HSE06 hybrid DFT run on MgZnSeTe (Cc) finished: theoretical lowest direct bandgap = 2.772 eV
DFT (PBEsol) run on Sr2Au2HfSe5 (C2/m) (remark: doubtful: the gap is so narrow that the bands may be crossed or inverted) finished: theoretical lowest direct bandgap = 0.200 eV
GW (G0W0@HSE06) run on In3GaP2As2 (Amm2), +1.12% shear strain between [100] and [010] finished: theoretical lowest direct bandgap = 0.966 eV
DFT (PBEsol) run on Na2InAlSe4 (I-4) finished: theoretical lowest direct bandgap = 1.897 eV
DFT-LDA run on Ga6AlPSb6 (Imm2) (remark: doubtful: the gap is so narrow that the bands may be crossed or inverted) finished: theoretical lowest direct bandgap = 0.124 eV
optB88-vdW run on CsSrInBr6 (P312), on the lattice of CsSrInCl6 finished: theoretical lowest direct bandgap = 2.493 eV
WC run on GaAl2N2P (Cm) (remark: doubtful: the gap is so narrow that the bands may be crossed or inverted) finished: theoretical lowest direct bandgap = 0.089 eV
DSH run on GaAlBP3 (P3m1), +0.75% biaxial strain in the (0001) plane finished: theoretical lowest direct bandgap = 1.812 eV